Computed values

K2AgLiTeSe (I2_12_12_1)
functional: PET-MAD-S 1.6 (machine-learned potential)
cell volume V: 673.1 Å³
number of formula units Z: 4